First-principles data

According to SevenNet-l3i5 (machine-learned potential), U₂NiZnSn₂ [P6̄m2] has a volume of 20.2 Å³ per atom.